DFT results

[optB86b-vdW] AuGeAs in R3m: net magnetic moment = 0.00 μB/formula unit